Computed values

Q: What does r2SCAN with HSE06 band edges give for a beryllium atom occupying a boron lattice site in B2CaLi4O6 (space group Pnnm)?
A: The unpaired electrons (charge +1) is 0.00, the unpaired electrons (charge 0) is 1 and the unpaired electrons (charge -1) is 0.00.

Q: What does r2SCAN+rVV10 with HSE06 band edges give for antisite arsenic on the gallium sublattice in AsGa4Sb3 (space group P-43m) (remark: further charges may be stable)?
A: The unpaired electrons (charge +1) is 1 and the unpaired electrons (charge 0) is 0.00.

Task: estimate the r2SCAN with HSE06 band edges result for Ga vacancy in AgCd2GaS4 (space group I-42m) (remark: further charges may be stable).
Answer: unpaired electrons (charge -3) 0.00

Task: estimate the r2SCAN with HSE06 band edges result for Cu vacancy in CuMgVO4 (space group Cmcm) (remark: further charges may be stable).
Answer: unpaired electrons (charge 0) 1 and unpaired electrons (charge -1) 0.00